Computed values

Within r2SCAN+SOC, holes in Ba2PtH6 (Cmce) is found to have a maximum PF/τ at room temperature of 88 ×10¹⁰ W/(m K² s), a maximum PF/τ at 600 K of 120 ×10¹⁰ W/(m K² s) and a maximum PF/τ at 900 K of 130 ×10¹⁰ W/(m K² s).
Y$_{2}$ScPd$_{5}$Al$_{2}$ (P4/mbm) was studied in r2SCAN, where its N(E$_{F}$) equals 0.61 per eV per atom.
Cs$_{2}$Na$_{3}$TlO$_{4}$ (011) (P2$_{1}$/c) (O termination above Na) was studied in r2SCAN, where its filled surface-state level above E$_{v}$ equals 0.29 eV and its tensile surface stress τ averaged over in-plane directions equals 0.1 N/m.
Within r2SCAN, CaFe$_{2}$Ge$_{2}$ (C2/m) is found to have an avg. Bader charge (Ca) of 1.38 e, an avg. Bader charge (Fe) of 0.18 e and an avg. Bader charge (Ge) of -0.87 e.
K2Sn2S3 (I213) was studied in r2SCAN+rVV10, where its magnetization M equals 0.00 μ_B/atom.
Within r2SCAN, Nd$_{4}$Mg$_{3}$Os$_{2}$ (P2/m) is found to have a density ρ of 7.07 g cm⁻³, an E$_{hull}$ (compound itself excluded from the hull) of 48 meV per atom and a D(E$_{F}$) of 0.77 per eV per atom.
Within HSE06, CeVSbO$_{6}$ (P-31c) is found to have a largest magnitude of the magnetisation integrated over one V-centred atomic sphere of 1.48 Bohr magnetons and a largest magnitude of the magnetisation integrated over one Ce-centred atomic sphere of 0.12 Bohr magnetons.
Within r2SCAN+rVV10, C2H8CdCl3N (P21/c) is found to have a first-neighbor distance r(N–H) of 1.03 Å, a first-neighbor distance r(H–C) of 1.08 Å, a first-neighbor distance r(H–Cl) of 2.42 Å and a first-neighbor distance r(Cd–Cl) of 2.59 Å.